First-principles data

- AcSb [Fm-3m]: r²SCAN+rVV10 total magnetic moment per atom 0.00 Bohr magnetons per atom
- carbon (C) [Fd-3m], pair made of S on a lattice site and Be on a lattice site (SC–BeC): HSE06 (remark: shallow levels aren't counted) highest stable charge state 0 e, minimum stable defect charge q -1 e
- Ba2Mg3H10 [C2/m]: r2SCAN d_NN(Mg–H) 1.89 Å, d_NN(Ba–H) 2.62 Å
- AgGaTeS [Cc], Fe-for-Ga substitution (FeGa): r²SCAN+rVV10, against HSE06's band edges energy of the defect's acceptor level (E_VBM = 0) 0.87 eV, deepest defect energy level (above the VBM or below the CBM, whichever is closer) 0.76 eV